compound; space group; theory; result
CsCNS; Pbcm; r²SCAN; volume of the conventional unit cell (16 atoms) 430.5 Å³
monoclinic LaTaO4; P2/c, no. 13; r²SCAN; "volume of the conventional unit cell 165.7 Å³; number of formula units Z 2"
cubic K4Br3Cl; Pm-3m, no. 221; r²SCAN+rVV10; "volume of the conventional unit cell 271.0 Å³; number of formula units Z 1"
orthorhombic KCa2BiO5; Immm, no. 71; PBEsol; "volume of the conventional unit cell (Z = 2) 276.3 Å³; volume per atom 15.35 Å³"
hexagonal ZnS; -; Stillinger-Weber (force field); "volume of the conventional unit cell 78.97 Å³; number of formula units Z 2"
orthorhombic Rb2TlGeBr5; Cmc2_1, no. 36; r²SCAN+rVV10; "volume of the conventional unit cell 1221 Å³; number of formula units Z 4"
hexagonal MgAu6In; P-6m2, no. 187; OFR2; volume of the conventional unit cell (8 atoms) 139.8 Å³
tetragonal LaYS2F2; P4mm, no. 99; r²SCAN; "volume of the conventional unit cell 106.3 Å³; number of formula units Z 1"
PbCd2S3; Imm2; PET-OMAD-S (machine-learned potential); volume of the conventional unit cell (Z = 2) 332.2 Å³
AgMg2AlS4; Pmn21; r²SCAN+rVV10; "volume of the conventional unit cell (Z = 2) 349.0 Å³; volume per atom 21.81 Å³"
monoclinic Th2C2Sb; C2/c, no. 15; r²SCAN; volume of the conventional unit cell (20 atoms) 445.8 Å³
tetragonal NaCoSnO4; P4_122, no. 91; r²SCAN; volume of the conventional unit cell (28 atoms) 324.0 Å³
InGa5Te3Se3; Cm; rev-vdW-DF2; volume of the conventional unit cell (Z = 2) 689.4 Å³
Co2Ni3As2; Ibam; PBEsol; "volume of the conventional unit cell 317.9 Å³; number of atoms in the cell 28; volume per atom 11.36 Å³"
trigonal HgCd5S2Te4; P3m1, no. 156; PET-OMat-S (machine-learned potential); volume of the conventional unit cell (Z = 1) 394.7 Å³
Sn3RuS4; P63mc; r²SCAN; "volume of the conventional unit cell 407.2 Å³; number of atoms in the cell 16"
tetragonal MnFePd3Ni3; P4mm, no. 99; PBEsol; "volume of the conventional unit cell 100.2 Å³; number of atoms in the cell 8"
cubic ScCo2Sn; Pm-3m, no. 221; MACE-MPA-0 (machine-learned potential); "volume of the conventional unit cell (16 atoms) 239.8 Å³; volume per atom 14.99 Å³"
rhombohedral Sn2O3H2; R-3, no. 148; rev-vdW-DF2; "volume of the conventional unit cell (hexagonal axes) 1118 Å³; number of formula units Z 12"
rhombohedral Fe6IrAl; R-3m, no. 166; HSE06; "volume of the conventional unit cell (hexagonal axes) 309.1 Å³; number of atoms in the cell 24"
monoclinic FrHBr2; C2/m, no. 12; r²SCAN; volume of the conventional unit cell (Z = 2) 272.9 Å³
orthorhombic Li2H2SeS; Pmc2_1, no. 26; r²SCAN; volume of the conventional unit cell (Z = 2) 204.7 Å³
tetragonal NaCaP; P4/nmm, no. 129; r²SCAN; "volume of the conventional unit cell 169.7 Å³; number of atoms in the cell 6"
hexagonal NbN; P6_3mc, no. 186; PET-OMat-S (machine-learned potential); "volume of the conventional unit cell 53.74 Å³; number of formula units Z 2"